MACE-MPA-0 (machine-learned potential) run on tetragonal PtCoAs in P4/nmm finished: volume of the conventional unit cell = 84.07 Å³, number of atoms in the cell = 6